Calculations on ZnNiLa (C2/m, monoclinic) with r2SCAN yield an interband part of Im ε(ω) at a photon energy of 0.5 eV of 73, an interband part of Im ε(ω) at a photon energy of 0.75 eV of 48, an interband part of Im ε(ω) at a photon energy of 1 eV of 30, an interband part of Im ε(ω) at a photon energy of 1.25 eV of 25, an interband part of Im ε(ω) at a photon energy of 1.5 eV of 24 and an interband part of Im ε(ω) at a photon energy of 2 eV of 19.
With r2SCAN with HSE06 band edges, we obtain for the Va(O) defect in Sn(SO3)2 (tin(IV) sulfite) (P2_1/c, monoclinic) (4e (0.27, 0.16, 0.21)) a (+/2+) charge transition level above the VBM of 0.94 eV, a (+/2+) charge transition level below the CBM of 3.44 eV, a (0/+) charge transition level above the VBM of 1.79 eV, a (0/+) charge transition level below the CBM of 2.59 eV, a (−/0) charge transition level above the VBM of 3.11 eV and a (−/0) charge transition level below the CBM of 1.26 eV.
Calculations on AlVMn2 (P4/mmm, tetragonal) with r2SCAN yield a size of the V NMR quadrupolar coupling C_Q of 1.88 MHz, a highest zero-field quadrupole resonance frequency of the V nuclei of 0.402 MHz, a principal EFG component V_zz at the Al site of -1.08 ×10²¹ V/m², an EFG asymmetry parameter η at the Al site of 0.00, a size of the Al NMR quadrupolar coupling C_Q of 3.84 MHz and a highest zero-field quadrupole resonance frequency of the Al nuclei of 1.15 MHz.
Calculations on the H(N) defect in Al6C3N2 (R-3m, rhombohedral) (substituted fraction x = 1/8) with r2SCAN yield a unit-cell parameter a of 3.271 Å, a cell length c of 40.09 Å and a per-atom volume change ΔV/V_0 of 0.444 %.
With r2SCAN+rVV10, we obtain for Y2GeTe4 (Cm, monoclinic) a volumetric mass density of 5.56 g/cc, a signed distance to the hull of all other phases (positive above) of 24 meV per atom and an E_coh of 4.45 eV atom⁻¹.
With PBEsol, we obtain for LiHTe (Pmc21) (+1.5% biaxial strain in the (100) plane) a largest Li–ligand distance in the first coordination shell of 2.815 Å and a (100) out-of-plane strain of -1.502 %.
With r2SCAN with spin–orbit coupling, we obtain for CaAg2Te2 (P-3m1) an undoped electrical conductivity over relaxation time along the a axis at 900 K of 0.0011 ×10¹⁸ per Ω m s and a c-axis electrical conductivity per relaxation time σ/τ of the undoped material at 900 K of 0.0017 ×10¹⁸ per Ω m s.
With r2SCAN, we obtain for Ca3NaSbO6 (R-3c, rhombohedral) a formation energy from the elements of -2.6 eV atom⁻¹.
With r2SCAN, we obtain for ordered Hg0.5Zn0.5S (Pna2_1, orthorhombic) a conduction-band Fröhlich electron–phonon coupling constant of 0.579, an electron polaron binding energy of 16 meV, an electron effective mass including polaronic renormalisation of 0.13 mₑ, a Fröhlich coupling constant α for holes of 1.45, a polaron binding energy for holes of 40 meV and a polaron effective mass m_p* (holes) of 1.2 mₑ.
Calculations on L12 Pd3Sn (Pm-3m) with PBEsol yield a bulk modulus B of 179 GPa.
With r2SCAN, we obtain for ZrSrAs2 (R-3m, rhombohedral) a formation energy from the elements of -1.4 eV atom⁻¹.
With OFR2, we obtain for NbW2 (Cmmm, orthorhombic) (keeping the W2Mo lattice) a mean density of states in a window of roughly ±0.2 eV centred on E_F of 0.428 states/eV per atom.